First-principles data

Within HSE06, AgAlHfSe4 [P4_122] is found to have a unit-cell volume (28 atoms) of 668.9 Å³.
Within PBEsol, Cu2GeSe4Zn [I-4] is found to have a unit-cell volume of 344.0 Å³ and a number of formula units Z of 2.
zinc dichloride [P-31m] was studied in r²SCAN, where its unit-cell volume equals 180.6 Å³ and its number of formula units Z equals 3.
C2CaN2Pt [Cmcm] was studied in PBEsol, where its unit-cell volume equals 402.7 Å³ and its number of formula units Z equals 4.
sulvanite-type Cu3NbTe4 was studied in r²SCAN+rVV10, where its unit-cell volume equals 206.0 Å³ and its number of atoms in the cell equals 8.
Within r²SCAN, EuPd2Th [P2_1/m] is found to have a unit-cell volume (8 atoms) of 200.2 Å³.
Within r²SCAN, NaLuO2 [R3m] is found to have a unit-cell volume (hexagonal axes) of 161.9 Å³, a number of atoms in the cell of 12 and a volume per atom of 13.49 Å³.
Within r²SCAN, C2PtRb2 [P-3m1] is found to have a unit-cell volume (Z = 1) of 131.3 Å³.